## RbKBrI (space group P4/mmm, No. 123)
DFT-LDA results
unit-cell volume (4 atoms): 157.0 Å³
volume per atom: 39.24 Å³

## SnSe (space group P42/mmc, No. 131)
PET-OMat-S (machine-learned potential) results
conventional cell volume: 124.7 Å³
number of atoms in the cell: 4